Calculated properties

r2SCAN and r2SCAN+rVV10 predicts that half-Heusler LiMgBi has a max. polar LO freq. of 279 cm^-1.